Mg$_{5}$PdIn$_{2}$Ga$_{2}$ (P4/mbm, no. 127) by r2SCAN meta-GGA => occupation n_4s per Ga atom 1.5, occupied Ga 4s band center relative to the Fermi level -6.23 eV, occupation n_4p per Ga atom 3.0, occupied Ga 4p band center relative to the Fermi level -2.71 eV
CaMgBr$_{4}$ (P2/m, no. 10) by r2SCAN+rVV10 => formation enthalpy -2.0 eV/atom
ScAlCr$_{2}$O$_{6}$ (R3, no. 146) by r2SCAN+U => vibrational contribution to the free energy at 50 K 79 meV/atom, vibrational contribution to the free energy at 100 K 79 meV/atom, vibrational contribution to the free energy at 200 K 74 meV/atom, vibrational contribution to the free energy at 298 K 64 meV/atom, vibrational contribution to the free energy at 600 K -2 meV/atom, vibrational contribution to the free energy at 1000 K -144 meV/atom
FrYbCdTe3 (Cmcm) by r2SCAN+rVV10 => occupied Te 5s band center relative to the Fermi level -10.34 eV, occupation n_5p per Te atom 4.8, occupied Te 5p band center relative to the Fermi level -1.61 eV
lead(IV) oxide (C2/m, no. 12), T/K = 600 by r2SCAN meta-GGA => third- to second-order force ratio F$_{3}$/F$_{2}$ in percent at classical thermal displacements 24, percentage of the inverse lifetime of heat-carrying phonons due to four-phonon collisions 15, tunnelling contribution as a percentage of thermal conductivity 9
Al_Si at the NiSi(010)/Si(001) interface, areal density 1.69 × 10¹⁴ cm⁻² by r2SCAN meta-GGA (remark: an idealized interface; this method failed its lab check) => E$_{rel}$ (Si site, NiSi interior, main interface site = 0) 0.17 eV
Ge$_{2}$HfSiO$_{8}$ (Pmmm, no. 47) by DFT-LDA => CBM effective mass 0.38 mₑ
GdTmAg$_{2}$Te$_{4}$ (Cmm2, no. 35) by r2SCAN+rVV10 => total magnetization excluding the 4f moments of thulium 0.00 μB per formula unit
Sr3In2P4 (Pnnm), interstitial In by r2SCAN+rVV10 with HSE06 band edges => E(+/0) - E$_{VBM}$ 1.32 eV, E$_{CBM}$ - E(+/0) 0.01 eV
RbTmW2O8 (P-3m1) by HSE06 hybrid DFT => ρ 5.14 g/cm^3, decomposition energy ΔE$_{d}$ (compound minus competing phases) -14 meV/atom
Mg2GaSn3 (P4/mmm) by r2SCAN meta-GGA => EFG tensor eigenvalue V$_{zz}$ for Mg -0.14 ×10²¹ V/m², (V$_{xx}$ − V$_{yy}$)/V$_{zz}$ at the Mg site 0.00, Mg NQCC (absolute value) 0.673 MHz, highest nuclear quadrupole resonance frequency of magnesium 0.202 MHz, EFG tensor eigenvalue V$_{zz}$ for Ga -1.79 ×10²¹ V/m², (V$_{xx}$ − V$_{yy}$)/V$_{zz}$ at the Ga site 0.00
Rb3SeF (Pm-3m) by r2SCAN+rVV10 => formation enthalpy -1.9 eV/atom
Ni6Al3Si (P21/m) by r2SCAN meta-GGA => plasma energy ħω_p 4.60 eV, Fermi-surface rms average of v$_{F}$ 4.23 ×10⁵ m/s, product of electrical resistivity ρ and carrier mean free path λ 10.4 ×10⁻¹⁶ Ω m², ω$_{p}$,min 3.76 eV, maximum plasma energy ħω_p 5.37 eV, ρ$_{0λ}$ along the best axis 7.65 ×10⁻¹⁶ Ω m²
a-Zr$_{0.8}$Mg$_{0.2}$O$_{1.8}$ on a single-layer MoS$_{2}$ substrate by r2SCAN meta-GGA (remark: a learned potential made the glass; this method failed its lab check) => gate insulator density ρ$_{ins}$ 4.892 g/cm^3, insulator's high-frequency relative permittivity ε$_{∞}$ 4.173
Ca3Pd12Bi (P4/mmm) by r2SCAN meta-GGA => Fermi-level DOS including spin-orbit effects 0.60 per eV per atom
VNiCl4I2 (C2/m) by r2SCAN+rVV10 (remark: doubtful) => density of states N(E) averaged over approximately E$_{F}$ ± 0.2 eV 0.231 states/eV per atom
Cs$_{2}$AlBS$_{4}$ (Fddd, no. 70) by r2SCAN+rVV10 => EFG tensor eigenvalue V$_{zz}$ for S 9.96 ×10²¹ V/m², (V$_{xx}$ − V$_{yy}$)/V$_{zz}$ at the S site 0.67, S NQCC (absolute value) 16.7 MHz, highest nuclear quadrupole resonance frequency of sulfur 8.96 MHz
Cs$_{2}$Pd$_{2}$Au (R$\bar{3}$m, no. 166) by r2SCAN+rVV10 => absorptive part of the interband relative permittivity at 3 eV 3.2, absorptive part of the interband relative permittivity at 5 eV 2.7
AcBO$_{3}$ (Pnma, no. 62) by r2SCAN meta-GGA => ΔE$_{hull}$ 0.0 meV/atom, crystal binding energy relative to isolated atoms 7.01 eV/atom, ρ 7.01 g/cm^3, SOC-corrected formation energy -3.362 eV/atom
LaAsTe (Pnma, no. 62), mobile electrons by HSE06 + SOC => 900 K Seebeck coefficient when doped to 1e+18 carriers per cubic centimeter -43 μV K⁻¹, 900 K Seebeck coefficient when doped to 1e+19 carriers per cubic centimeter -194 μV K⁻¹, 900 K Seebeck coefficient when doped to 1e+20 carriers per cubic centimeter -194 μV K⁻¹, 900 K Seebeck coefficient when doped to 1e+21 carriers per cubic centimeter -77 μV K⁻¹
Ag$_{2}$Zr(BO$_{3}$)$_{2}$ (C2/m, no. 12) by r2SCAN meta-GGA => occupation n_2p per O atom 5.0, centroid of the occupied O 2p PDOS (E$_{VBM}$ = 0) -3.46 eV
P4/nmm BiOCl(001) on R3m MoS2(0001) by r2SCAN+rVV10 with HSE06 band edges => valence-band edge of BiOCl above that of MoS$_{2}$ -2.54 eV, conduction-band edge of BiOCl above that of MoS$_{2}$ -0.592 eV
Rb$_{2}$LiMoF$_{6}$ (Fm$\bar{3}$m, no. 225) by HSE06 hybrid DFT => minimum optical phonon frequency ω$_{min}$ at the Γ point (imaginary modes negative) 94.01 cm⁻¹
Rb$_{2}$PuO$_{2}$F$_{4}$ (C2/m, no. 12) by HSE06 hybrid DFT => computed min. direct gap 4.02 eV